First-principles data

Li2YLuS4 [I-4m2] | DFT-PBEsol | calculated bandgap energy 1.76 eV
trigonal Ba3Mn2PuO9 [P-3m1] | DFT-HSE06 | calculated bandgap energy 0.00 eV
tetragonal HfZrON2 [I4mm] | DFT-HSE06 | calculated bandgap energy 2.84 eV
monoclinic SnPtS2Se2 [Pm], on the lattice of TiPtS2Se2 | DFT (LDA) | calculated bandgap energy 0.31 eV
orthorhombic InPaSe3 [Cmcm] | DFT-HSE06 | calculated bandgap energy 1.48 eV
tetragonal GaCrIrO6 [P42nm] | DFT-HSE06 | calculated bandgap energy 0.83 eV
monoclinic Bi15Po2O16Cl15 [Cm] | HSE06+D3 | calculated bandgap energy 2.02 eV
orthorhombic YMn2Al10 [Cmcm] | DFT-r2SCAN | calculated bandgap energy 0.00 eV
cubic NF3 [I-43m] | DFT-HSE06 | calculated bandgap energy 8.94 eV
rhombohedral Sn4SiTe5 [R3m] | DFT-HSE06 | calculated bandgap energy 0.36 eV
monoclinic C5H4CuN2O4 [P21/c] | DFT-HSE06 | calculated bandgap energy 3.83 eV
BaF [R-3m] | DFT-r2SCAN | calculated bandgap energy 0.00 eV
monoclinic Mg2Sc2MoWO8 [C2/m], +1.5% uniaxial strain along [010] | vdW-DF2 (remark: not the ground state; doubtful: the run may have ended in a false, metastable or unconverged electronic or spin state) | calculated bandgap energy 0.00 eV
triclinic RbPoO2(OH) [P-1] | DFT-HSE06 | calculated bandgap energy 4.44 eV
monoclinic Y2Br3 [C2/m] | DFT-HSE06 | calculated bandgap energy 1.17 eV
BiMnSe2Cl [C2/m] | r2SCAN+rVV10 | calculated bandgap energy 1.31 eV
monoclinic AgCdGaTe3 [Cm] | G0W0 with spin-orbit coupling | calculated bandgap energy 0.73 eV
ScV0.25As0.75O4 [I41/amd], random alloy | DFT-HSE06 | calculated bandgap energy 5.05 eV
monoclinic C10H10Cl2N2Pd [C2/m] | DFT-HSE06 | calculated bandgap energy 3.93 eV
tetragonal Ca2PtN2 [I4/mmm] | DFT-PBEsol | calculated bandgap energy 0.00 eV
trigonal Mg2Zn2SSe3 [P3m1] | DFT-PBEsol | calculated bandgap energy 1.51 eV
monoclinic Rb3PmTb2Te6 [C2/m] | DFT-HSE06 (remark: 4f levels left out) | calculated bandgap energy 1.92 eV
monoclinic Sr6P2ON [C2/m] | r2SCAN+rVV10 | calculated bandgap energy 0.00 eV
Ba2TmCu4O8 [Cmmm] | DFT-r2SCAN (remark: 4f levels left out) | calculated bandgap energy 0.00 eV